Computed values

## Lu₂Y₂S₃O₄ (#38)
MACE-MPA-0 (machine-learned potential) results
mean atomic volume: 16.7 Å³/atom

## IrRhTi₂As₂ (#6), Ti vacancy defect (Vac_{Ti}), site 1a at 0 0 0, in the growth that favours it most
r2SCAN with HSE06 band edges results
defect formation energy with EF halfway between the VBM and CBM: 1.63 eV

## ilmenite AgSbO3 (R-3), (0001) surface
r2SCAN+rVV10 results
surface energy: 0.48 J/m2

## Mo₄VNb₃ (#47)
DFT-r2SCAN results
imaginary dielectric function ε2 (interband only) at 3 eV: 19
imaginary dielectric function ε2 (interband only) at 5 eV: 19

## a-Fe₇₅Ta₁₆W₉
DFT-r2SCAN results
remark: a learned potential made the glass
isochoric specific heat capacity from harmonic phonons at 100 K: 0.167 J g⁻¹ K⁻¹
isochoric specific heat capacity from harmonic phonons at 150 K: 0.219 J g⁻¹ K⁻¹
isochoric specific heat capacity from harmonic phonons at 200 K: 0.244 J g⁻¹ K⁻¹
isochoric specific heat capacity from harmonic phonons at 250 K: 0.258 J g⁻¹ K⁻¹
isochoric specific heat capacity from harmonic phonons at 300 K: 0.266 J g⁻¹ K⁻¹
isochoric specific heat capacity from harmonic phonons at 400 K: 0.274 J g⁻¹ K⁻¹

## (111̄) RhSrBa₂O₆ surface (#12), top layer O, then 2 Ba and, on the other side, top layer O, then SrRhO₂
DFT-r2SCAN results
mean surface energy γ: 0.84 J/m2
isotropic part of the mean tensile surface stress: 0.6 N/m

## Zr3Ga (Pmmn)
DFT-PBEsol results
E_form: -0.31 eV/atom

## Mo₃NbSe₆Te₂ (#1), substitutional P on the Se site (P_{Se}) (site 1 of 6), 1 in 12
PET-MAD-S 1.6 (machine-learned potential) results
remark: doubtful: it includes the strain energy of another functional's geometry
substitution energy: 0.96 eV